Computed values

crystal & space group & system & functional & remark & result \\
\hline
Ca8H2As4O & I4/mmm, #139 & - & hybrid DFT (HSE06) & - & calculated Eg (direct) 1.88 eV; calculated band gap including spin-orbit coupling 1.82 eV \\
VNb2Si2 & P4/mbm, #127 & - & DFT (r2SCAN) & - & principal EFG component Vzz at the Nb site 1.58 ×10²¹ V/m²; niobium electric field gradient (EFG) asymmetry parameter 0.07; modulus of the niobium nuclear quadrupole coupling e²Qq/h 12.2 MHz; highest pure quadrupole resonance frequency of niobium 2.04 MHz; principal EFG component Vzz at the V site 1.07 ×10²¹ V/m²; vanadium electric field gradient (EFG) asymmetry parameter 0.00 \\
ordered Mg0.5Cd0.5S & P2/m, #10 & - & r2SCAN+rVV10 & - & calculated Eg (direct) 2.69 eV \\
PtZnTeO6 & P-31c, #163 & - & DFT (r2SCAN) & - & 1D u_rms(Zn) at 0 K 0.044 Å; 1D u_rms(Pt) at 0 K 0.025 Å; 1D u_rms(Te) at 0 K 0.028 Å; 1D u_rms(O) at 0 K 0.052 Å \\
Sr2YCu2AlO7 & Ima2 & at 300 K & DFT (r2SCAN) & - & median MFP of heat-carrying phonons 7.9 nm; thermal-conductivity-weighted median phonon group velocity 2.7 km s⁻¹; median phonon scattering time for heat-carrying modes 3.6 ps \\
AgPd4La & F-43m, #216 & - & DFT (r2SCAN) & - & interband contribution to ε2 at 3 eV 11; interband contribution to ε2 at 5 eV 9.2 \\
HfBaOS2 & P4/mmm, #123 & - & DFT (r2SCAN) & - & shear modulus μ 64.1 GPa; Young's modulus E 159 GPa; Poisson's ratio ν 0.24; calculated density 6.15 g cm⁻³; B 97.8 GPa; AU 0.59 \\
NpRbCsBr6 & P-31c, #163 & - & r2SCAN+U & - & Cs 5p orbital occupancy per atom 6.0; occupied Cs 5p band center relative to the valence band maximum -6.70 eV; Rb 4p orbital occupancy per atom 6.0; occupied Rb 4p band center relative to the valence band maximum -9.56 eV; Np 6d orbital occupancy per atom 2.2; Np 5f orbital occupancy per atom 3.8 \\
Sn3PdIr2La3 & P-62m, #189 & - & DFT (r2SCAN) & - & interband contribution to ε2 at 3 eV 18; interband contribution to ε2 at 5 eV 9.6 \\
BaSnO3–PbHf0.25Sn0.75O3 heterointerface on PrScO3(001) & - & - & a dielectric-dependent hybrid with spin–orbit coupling & this method failed a lab check: barrier for electrons & conduction band step from BaSnO3 to PbHf0.25Sn0.75O3 0.978 eV \\
Sn2AlLa & P4/mmm, #123 & - & DFT (r2SCAN) & - & orbital-resolved DOS at EF for La 5d (eV⁻¹ per La atom) 0.37; orbital-resolved DOS at EF for La 4f (eV⁻¹ per La atom) 0.14; orbital-resolved DOS at EF for Al 3p (eV⁻¹ per Al atom) 0.23; orbital-resolved DOS at EF for Sn 5s (eV⁻¹ per Sn atom) 0.044; orbital-resolved DOS at EF for Sn 5p (eV⁻¹ per Sn atom) 0.35 \\
B19 NiTi & - & - & DFT (r2SCAN) & without LO-TO splitting & maximum zone-center phonon frequency (no LO-TO splitting) 271 cm-1 \\
Sr3Bi2O8 & R-3m & - & mTASK & - & average electron effective mass 0.46 m_0 \\
NbTi2ZrN4 & R3m, #160 & - & hybrid DFT (HSE06) & doubtful: it includes the strain energy of another functional's geometry & ΔEf -1.61 eV/atom \\
SnZnK2 & Cmcm, #63 & - & r2SCAN shifted to the HSE06 gap & - & index of refraction for a-polarized light (589 nm) 3.57; refractive index along the b axis at 589 nm 5.14; real part of the refractive index for E ∥ c at 589 nm 4.76 \\
NaInNpCl6 & P-31c & - & r2SCAN+rVV10 & - & VB effective density of states at 300 K 1.9e+19 cm⁻³; ΔE to next VB (same spin) 0.08 eV; energy distance to the opposite-spin VBM 0.08 eV \\
IrCd2CaO6 & P2_1/c, #14 & - & DFT (r2SCAN) & - & mean Bader basin volume V_Bader of Ca 11.2 Å^3; mean Bader basin volume V_Bader of Cd 14.7 Å^3; mean Bader basin volume V_Bader of Ir 10.4 Å^3; mean Bader basin volume V_Bader of O 12.5 Å^3 \\
GaCuIrMg & F-43m, #216 & - & HSE12s & - & calculated energy band gap 0.00 eV \\
In3CoY8 & P6_3mc, #186 & dilute Ga dopant & DFT (r2SCAN) & it replaces In; with a chemical potential of -1.62 eV for the replaced atom & dissolution energy from the elemental solute -1.58 eV \\
GaY3N2 & P6_3/mmc, #194 & (10-10) facet & RPBE & - & adsorption energy of intact N2 (RPBE) -0.85 eV \\
CaSc3Se4 & Cmmm & - & DFT (r2SCAN) & - & visible light transmittance of a 10 nm film 87 %; width of the photon-energy range with hyperbolic dispersion 0.00 eV; interband ε2 averaged over 800–2500 nm 6.5 \\
IrTcCeSi2 & I-4m2, #119 & - & DFT (r2SCAN) & - & principal EFG component Vzz at the Tc site 5.46 ×10²¹ V/m²; technetium electric field gradient (EFG) asymmetry parameter 0.00; modulus of the technetium nuclear quadrupole coupling e²Qq/h 17.0 MHz; highest pure quadrupole resonance frequency of technetium 2.84 MHz; principal EFG component Vzz at the Si site 2.29 ×10²¹ V/m²; silicon electric field gradient (EFG) asymmetry parameter 0.88 \\
AuSrO2 & C2/m, #12 & - & DFT (r2SCAN) & - & average Sr vibrational frequency ωav 128 cm-1; average Au vibrational frequency ωav 119 cm-1; average O vibrational frequency ωav 400 cm-1 \\
PaIn2PbBr8 & P2/m, #10 & - & r2SCAN+rVV10 shifted to the HSE06 gap & - & threshold energy for direct absorption of 1 per micrometer 3.74 eV; calculated excess of the optical onset over the energy gap 0.92 eV; threshold energy for direct absorption of 10 per micrometer 4.27 eV; direct absorption coefficient at 589 nm 0.00 per μm; limiting efficiency of a 0.5-micrometre-thick solar cell based on the direct absorption spectrum 0.6 % \\